Simulation summary

DFT (r2SCAN) run on NiCuSb2 (P-3m1) finished: N(EF) with SOC = 0.35 per eV per atom
DFT (r2SCAN) run on Rh4Zn3Sn (R-3m) finished: volume-specific absorption cross-section σ_abs/V of a small sphere in H₂O (400–700 nm) = 18 μm²/μm³, volume-specific absorption cross-section σ_abs/V of a small sphere in H₂O (700–1350 nm) = 7.1 μm²/μm³
r²SCAN with HSE06 band edges run on Cu3P4S3Br3 (Pnma), interstitial H (H_i) finished: N_unpaired (q = +1) = 0.00, N_unpaired (q = 0) = 1, N_unpaired (q = -1) = 0.00
vdW-DF run on Ba4Cu3Ag3 (P21/m), superlattice, 2/2 stacking finished: N(E) within ~0.4 eV of EF = 0.527 states/eV per atom
r²SCAN+rVV10 run on La8As4PS3 (R-3m) finished: average Bader volume per La atom = 22.8 Å3, average Bader volume per As atom = 34.3 Å3, average Bader volume per P atom = 32.7 Å3, average Bader volume per S atom = 29.9 Å3
hybrid DFT (HSE06) run on BaCd2CoF8 (P2/m) finished: computed smallest direct band-gap energy Eg,dir = 3.80 eV
r²SCAN+U run on SmMnO3 (Pnma) finished: b-axis electron effective mass = 0.55 m_e, electron effective mass along [100] = 3.6 m_e, electron mass parallel to the c-axis = 5.6 m_e
DD-RSH-CAM run on La2Pd2O5 (P42/m), Cl on O's site, site 8k at 0.2 0.59 0.24 finished: (1+/0) donor level above the valence band = 2.29 eV, (1+/0) donor level below the conduction band = 1.48 eV, (0/1-) acceptor level above the valence band = 2.67 eV, (0/1-) acceptor level below the conduction band = 1.09 eV
DFT (r2SCAN) run on Pr3InO (Pm-3m) finished: bulk modulus = 77 GPa
r²SCAN on a learned potential's paths run on zircon-type ScAsO4 (I41/amd), Sc vacancy diffusion, ion charge: 3, path: the easiest finished: diffusion barrier = 1.98 eV
r²SCAN+rVV10 run on C6H4Br2ClN (P21/c) finished: number of 4p electrons per bromine atom in filled states = 5.0, barycentre of the filled part of the Br 4p band referenced to the valence band edge Ev = -3.13 eV, number of 3p electrons per chlorine atom in filled states = 5.1, barycentre of the filled part of the Cl 3p band referenced to the valence band edge Ev = -3.78 eV
DFT (r2SCAN) run on Co2NiAl (I-4m2) finished: plasma frequency = 6.73 eV, √⟨v_F²⟩ = 5.16 ×10⁵ m/s, figure of merit ρ0λ = 8.11 ×10⁻¹⁶ Ω m², ωp,min = 6.67 eV, maximum plasma frequency = 6.76 eV, ρ0λ along the best axis = 7.62 ×10⁻¹⁶ Ω m²
r²SCAN with spin–orbit coupling run on Rb2Pd3S4 (Fmmm), n-type carriers (remark: The undoped crystal's own electrons and holes change the coefficient by 10 μV/K or more up to 10¹⁸ per cm³ at 900 K, and the second set's often at heavier doping and lower temperature too. Those values hang on the gap, and on giving electrons and holes the same relaxation time. r2SCAN usually makes a gap too narrow. HSE06 gives these bands a gap of 2.20 eV) finished: thermoelectric power (TEP) at 600 K with doping of 1e+18 per cubic centimetre = -715 μV K⁻¹, thermoelectric power (TEP) at 600 K with doping of 1e+19 per cubic centimetre = -516 μV K⁻¹, thermoelectric power (TEP) at 600 K with doping of 1e+20 per cubic centimetre = -320 μV K⁻¹, thermoelectric power (TEP) at 600 K with doping of 1e+21 per cubic centimetre = -131 μV K⁻¹
DFT (r2SCAN) run on SnO (P212121) finished: Froehlich coupling parameter of the electron polaron = 0.655, Eb (electron polaron) = 39 meV, electron polaron mass = 0.44 m_e, Fröhlich electron-phonon coupling parameter for holes = 0.706, binding energy of the hole polaron = 42 meV, hole polaron effective mass = 0.54 m_e
DFT (r2SCAN) run on GaAl2NAs2 (Cm) finished: N(E) within ~0.4 eV of EF = 0.081 states/eV per atom
r²SCAN+rVV10 run on (0 1 0) Cs2Cd2SPo2 surface (C2/m), 11.8 Å thick finished: surface electron affinity (EA) = 2.95 eV
r²SCAN+rVV10 shifted to the HSE06 gap run on Rb2TiI4Cl2 (C2/m) finished: computed absorption onset energy minus bandgap = 0.09 eV, threshold energy for direct absorption of 10 per micrometer = 2.11 eV, maximum theoretical PV efficiency for a 0.5-micrometer-thick absorber (direct absorption only) = 21.7 %
DFT (r2SCAN) run on HfAgZn4 (P4/mmm) finished: N(EF) with SOC = 0.33 per eV per atom
DFT-PBEsol run on ordered CdSe0.25Te0.75 (P-4m2) finished: volume = 32.6 Å^3/atom
DFT (r2SCAN) run on MgRh4ZnGa2 (P4/mmm), P4/mmm site ordering, fraction of unlike pairs = 100% finished: unit-cell edge length a = 4.253 angstrom, lattice parameter c = 6.024 angstrom, D_calc = 9.766 g cm⁻³, average nearest-neighbor distance = 2.597 angstrom
DFT (r2SCAN) run on BaCa3Rh (Pmma) finished: plasma frequency = 2.08 eV, √⟨v_F²⟩ = 3.52 ×10⁵ m/s, figure of merit ρ0λ = 43.4 ×10⁻¹⁶ Ω m², ωp,min = 1.61 eV, maximum plasma frequency = 2.70 eV, ρ0λ along the best axis = 27.1 ×10⁻¹⁶ Ω m²
DFT (r2SCAN) run on Ti3Al7 (C2/m), (310) surface finished: surface formation energy = 1.75 J/m2
r²SCAN with spin–orbit coupling run on RbHoS2 (R-3m), n-type carriers finished: thermoelectric power (TEP) at 900 K with doping of 1e+18 per cubic centimetre = -675 μV K⁻¹, thermoelectric power (TEP) at 900 K with doping of 1e+19 per cubic centimetre = -477 μV K⁻¹, thermoelectric power (TEP) at 900 K with doping of 1e+20 per cubic centimetre = -282 μV K⁻¹, thermoelectric power (TEP) at 900 K with doping of 1e+21 per cubic centimetre = -114 μV K⁻¹
DFT (r2SCAN) run on Nb3Cr3N (Fd-3m) finished: Bader partial charge averaged over Nb sites = 0.92 e, Bader partial charge averaged over Cr sites = -0.33 e, Bader partial charge averaged over N sites = -1.78 e